Simulation summary

DFT (r2SCAN) run on ZrRh6Ge4 in P-6m2 finished: electric field gradient Vzz at Zr = -4.20 ×10²¹ V/m², ηQ(Zr) = 0.00, magnitude of the Zr quadrupole coupling constant = 17.9 MHz, highest Zr NQR frequency = 5.37 MHz
DFT-PBEsol run on Pb2Ge3S2Se3 in R3m, under 0.5 GPa pressure (remark: without LO-TO splitting) finished: top zone-centre optical mode = 234 1/cm
DFT (r2SCAN) run on Ti5V4C6 in C2/m, (201) surface finished: work function Φ = 4.24 eV
hybrid DFT (HSE06) run on BaCaZnF6 in Imma finished: computed minimum vertical gap between the valence and conduction bands = 7.16 eV, computed Eg (with SOC) = 7.14 eV
hybrid DFT (HSE06) run on HfZrO4 in Pc, W on Hf's site next to interstitial H, an ordered alloy (remark: some electrons of W_Hf–H_i(-3) may be the host's own) finished: total magnetic moment in charge state -3 = 0 Bohr magnetons
DFT-PBEsol run on Ta3W3Mo2 in Immm, +1.2% uniaxial strain along [001] finished: mean atomic volume = 16.3 Å^3/atom
MACE-MPA-0 (machine-learned potential) run on Zr3Rh2PdAl3 in P-62m finished: enthalpy of formation = -0.83 eV/atom
r2SCAN+rVV10 run on CaGd2Te4 in P2/m finished: magnitude of the Gd spin magnetic moment with spin-orbit coupling = 7.00 Bohr magnetons
r2SCAN+rVV10 run on FrHgCmSe3 in Cmcm finished: electron occupation of the 5d subshell per mercury atom = 9.9, occupied Hg 5d band center relative to the valence band maximum = -6.63 eV, number of electrons in occupied 6d states per curium atom = 1.9, number of electrons in occupied 5f states per curium atom = 7.2, occupied Cm 5f band center relative to the VBM = -2.59 eV, electron occupation of the 4p subshell per selenium atom = 4.8
DFT (r2SCAN) run on Sc2SiAs in Cmcm finished: electric field gradient Vzz at Si = -3.20 ×10²¹ V/m², ηQ(Si) = 0.18, electric field gradient Vzz at As = -3.14 ×10²¹ V/m², ηQ(As) = 0.09, magnitude of the As quadrupole coupling constant = 23.6 MHz, highest As NQR frequency = 11.8 MHz
DFT (r2SCAN) run on RuRhP in Pnma finished: ε′(633 nm) = 6.1, optical dielectric constant (imaginary part, 633 nm) = 16
r2SCAN+rVV10 run on Ca3AgSn3Bi2 in P-62m finished: lightness (L*) = 75, a* (CIELAB colour) = 1, yellowness (b*) = -8, C* = 8
DFT (r2SCAN) run on 4H-SiC, P_Si–O_i complex (remark: at or just beyond a band edge in HSE06) finished: trap level Et − Ev (2+/+) = -0.32 eV
hybrid DFT (HSE06) run on β-MoSi2 in P6222, Cu substituting for Si, 1 in 18 finished: computed largest energy gap near the Fermi level = 0.308 eV, computed energy gap between occupied and unoccupied states = 0.000 eV
r2SCAN+U run on CaVP4O12 in C2/c finished: shear modulus μ = 30.2 GPa, E-modulus = 76.0 GPa, transverse contraction ratio = 0.26, D_calc = 2.85 g/cm³, bulk modulus under hydrostatic loading = 50.2 GPa, AU = 2.0
DFT (r2SCAN) run on La6Ir4Pd in I-42m finished: electron occupation of the 5d subshell per lanthanum atom = 2.1, DOS-weighted average of E − EF over occupied La 5d states = -2.44 eV, electron occupation of the 4f subshell per lanthanum atom = 0.2, DOS-weighted average of E − EF over occupied La 4f states = -2.07 eV, electron occupation of the 5d subshell per iridium atom = 8.1, DOS-weighted average of E − EF over occupied Ir 5d states = -2.32 eV